We ran r2SCAN on PdCuSn (space group P-62m) and found that its magnetic moment per atom is 0.00 μ_B/atom.
When Ca2InSbTe4 (space group Cmmm) is calculated with r2SCAN+rVV10, the magnetic moment per atom is 0.00 μ_B/atom.
We ran r2SCAN on Hf3Mo2Si3 (space group P63/mcm) and found that its magnetic moment per atom is 0.00 μ_B/atom.
We ran r2SCAN on PbNbS2 (space group P6_3/mmc) and found that its magnetic moment per atom is 0.00 μ_B/atom.